Computed values

r2SCAN+rVV10 predicts that TaAlHg<sub>2</sub>O<sub>6</sub> in R-3 has a ΔE<sub>f</sub> of -2.08 eV per atom.